Simulation summary

Q: What does r²SCAN give for Hf2ZrN (Cmmm)?
A: The plasma energy ħω_p is 3.7 eV, the rms electron speed at EF is 0.49 ×10⁶ m/s, the ω_log is 21 meV, the ħω̄_2 is 30 meV, the λ⟨ω²⟩ is 270 meV² and the phonon energy at which the cumulative electron-phonon coupling λ(ω) reaches half its total is 19 meV.

Task: estimate the r²SCAN+rVV10 result for C7H3AgN2O6 (P21/c).
Answer: effective hole mass parallel to a 3.7 m0

Task: estimate the r²SCAN result for TaTiN (Pnma, #62).
Answer: elastic stiffness constant C44 109 GPa, elastic stiffness constant C55 103 GPa and elastic stiffness constant C66 131 GPa

Task: estimate the DSH result for Al2ScB2N5 (Imm2, #44) (lattice fixed to that of GaAl2B2N5).
Answer: calculated bandgap energy 3.59 eV

Q: What does r²SCAN give for SrCa7Ce8Re8H48 (F-43m) (remark: the magnetic order is undecided)?
A: The largest atom-resolved magnetic moment is 0.96 μB, the net magnetization is 0.12 T and the lowest energy among non-FM spin configurations, referenced to FM is 0.0 meV per magnetic atom.

Task: estimate the r²SCAN result for Ba2ScO3F (I4mm).
Answer: maximum phonon frequency 680 cm^-1, zone-center wavenumber νLO of the highest longitudinal mode 601 cm^-1, DOS-weighted average phonon frequency ωav 249 cm^-1, Debye temperature from the mean lattice vibrational frequency 478 K, maximum phonon gap 78 cm^-1 and E_ZPE 46.4 meV per atom

Q: What does PBEsol give for the neutral point defect Al_Mn in Al8Mn4Ca (I4/mmm, #139) (relative to the pure elements, supercell of 26 atoms) (remark: not the ground state; doubtful)?
A: The formation energy is 0.07 eV.

Task: estimate the r²SCAN+rVV10 result for SnCd2As4 (Pnma, #62).
Answer: rms vibrational amplitude of Cd in the a direction at 298 K 0.141 Å, rms displacement of Cd along the b axis at 298 K 0.145 Å, root-mean-square displacement of cadmium along the c axis at 298 K 0.118 Å, rms vibrational amplitude of Sn in the a direction at 298 K 0.119 Å, rms displacement of Sn along the b axis at 298 K 0.100 Å and root-mean-square displacement of tin along the c axis at 298 K 0.105 Å

Task: estimate the r²SCAN result for NiCrV6 (Cmmm, #65).
Answer: shear elastic modulus 57.6 GPa, elastic modulus (E) 158 GPa, negative ratio of transverse to axial strain 0.37, mass per unit volume 6.89 g/cm³, bulk modulus 199 GPa and universal elastic anisotropy (AU) 1.2

Q: What does r²SCAN give for Sc4SiTe (C2/c, #15)?
A: The log-log slope of magnetic moment versus volume is 1.72 and the bulk modulus is 72.3 GPa.

Q: What does r²SCAN give for AgS (C2/c, #15)?
A: The volume is 19.9 Å^3/atom.

Q: What does r²SCAN+SOC give for electron carriers in C5H7O2Tl (Iba2, #45)?
A: The thermopower S with 1e+18 carriers/cm³ at 900 K is -724 μV/K, the thermopower S with 1e+19 carriers/cm³ at 900 K is -525 μV/K, the thermopower S with 1e+20 carriers/cm³ at 900 K is -328 μV/K and the thermopower S with 1e+21 carriers/cm³ at 900 K is -142 μV/K.

Task: estimate the r²SCAN result for Co10FeB3 (Fm-3m, #225).
Answer: site-projected magnetic moment of Fe 3.12 μB and site-projected magnetic moment of B -0.12 μB

Task: estimate the r²SCAN+rVV10 result for Hf2InTe4 (P2/m, #10).
Answer: reflectivity at 450 nm 33 %, reflectivity at 550 nm 34 %, reflectivity at 633 nm 40 % and reflectivity at 650 nm 42 %

Q: What does PBEsol give for the (100) surface of Zr3Se2 (I4/mmm, #139) (3.7-Å-thick slab)?
A: The electronic DOS in a window of about ±0.2 eV centered on the Fermi energy is 1.735 states/eV per atom.

Task: estimate the r²SCAN+rVV10 shifted to the HSE06 gap result for C10H10Cl2CoN2O2 (C2/c, #15).
Answer: real part of the refractive index at 589 nm with the electric field 41° off the a axis 1.56, index of refraction for b-polarized light (589 nm) 1.75 and index of refraction at 589 nm for light polarized 22° from the c-axis 1.95

Q: What does r²SCAN+U give for MnMgSi4O10 (P4/ncc, #130)?
A: The magnitude of the Mn quadrupole coupling constant is 124 MHz, the highest-frequency Mn NQR line is 37.3 MHz, the Si-site Vzz is -2.97 ×10²¹ V/m² and the electric field gradient asymmetry η at the silicon nucleus is 0.33.

Task: estimate the r²SCAN result for the 121Sb Mössbauer spectrum of Ca2LaSbO6 (R-3).
Answer: Sb IS vs. InSb 8.12 mm/s, Mössbauer quadrupole coupling of antimony 1.11 mm/s, Sb-site Vzz -2.52 ×10²¹ V/m² and electric field gradient asymmetry η at the antimony nucleus 0.00

Q: What does r²SCAN+U give for the (100) surface of A-site-ordered perovskite Fe4Cu3LaO12 (half a plane of Fe termination above 2 O, from the bulk band edges)?
A: The surface ionization potential is 6.52 eV.

Q: What does HSE06 give for Ge substituting for B in RbBC4N4 (I41/a) (1 in 4) (remark: doubtful: the cell's symmetry or starting geometry may have kept it from a lower structure)?
A: The calculated widest DOS gap near the Fermi level EF is 5.245 eV, the calculated occupied-unoccupied gap is 1.197 eV and the maximum spin magnetic moment on a single atom is 0.078 μB.

Q: What does HSE06 give for WMgN2 (P6_3mc, #186)?
A: The volume is 10.7 Å^3/atom.

Q: What does r²SCAN+rVV10 with HSE06 band edges give for P-3m1 CaZn2As2(10-11) on P63mc ZnO(10-10)?
A: The valence band discontinuity ΔEv (positive if higher in CaZn2As2) is 2.55 eV and the conduction band discontinuity ΔEc (positive if higher in CaZn2As2) is 1.24 eV.

Task: estimate the r²SCAN+rVV10 result for CdCu2GeTe2Se2 (Fmm2, #42).
Answer: reflectivity at 450 nm 33 %, reflectivity at 550 nm 28 %, reflectivity at 633 nm 26 % and reflectivity at 650 nm 27 %

Q: What does r²SCAN give for a-As34S34Se32 (remark: a learned potential made the glass)?
A: The ε(0) is 10.355.

Q: What does r²SCAN give for AuNiLaGe2 (I-4m2, #119)?
A: The heat of formation is -0.62 eV/atom.

Task: estimate the r²SCAN+rVV10 result for Ta4SeS (P4mm, #99).
Answer: reflectivity at 450 nm 44 %, reflectivity at 550 nm 46 %, reflectivity at 633 nm 56 % and reflectivity at 650 nm 58 %

Q: What does r²SCAN give for TiHfSi (P4/nmm, #129)?
A: The unit-cell edge length a is 3.760 Å, the unit cell dimension c is 7.261 Å, the mass per unit volume is 8.232 g/cm³ and the mean nearest-neighbour (NN) spacing is 2.692 Å.

Task: estimate the r²SCAN+U result for IrFeBiO6 (P-31c, #163).
Answer: Bi-site Vzz 19.8 ×10²¹ V/m², electric field gradient asymmetry η at the bismuth nucleus 0.00, magnitude of the Bi quadrupole coupling constant 202 MHz, highest-frequency Bi NQR line 33.7 MHz, Fe-site Vzz 0.85 ×10²¹ V/m² and electric field gradient asymmetry η at the iron nucleus 0.00

Q: What does r²SCAN with HSE06 band edges give for the point defect Sm_Sr in monoclinic Sr2SiO4 (Wyck. 4e, frac. coords [0.03, 0.0, 0.3]) (remark: further charges may be stable)?
A: The number of unpaired electrons outside 4f shells in charge state +1 is 0.00 and the number of unpaired electrons outside 4f shells in charge state 0 is 1.

Q: What does r²SCAN+rVV10 give for SnFe2AgC2O4F12 (C2/m, #12)?
A: The mass per unit volume is 3.44 g/cm³, the formation energy with respect to competing phases is 34 meV per atom and the E_coh is 4.55 eV/atom.

Q: What does r²SCAN+rVV10 shifted to the HSE06 gap give for Sr4Ba2N3I3 (P-3m1, #164)?
A: The real part of the refractive index at 589 nm with the electric field perpendicular to c is 2.38 and the refractive index n in the crystallographic c direction at λ = 589 nm is 2.44.

Q: What does r²SCAN give for Ba4OF6 (P6_3mc, #186)?
A: The F_vib(50 K) is 31 meV per atom, the F_vib(100 K) is 26 meV per atom, the F_vib(200 K) is 5 meV per atom, the F_vib(298 K) is -26 meV per atom, the F_vib(600 K) is -166 meV per atom and the F_vib(1000 K) is -410 meV per atom.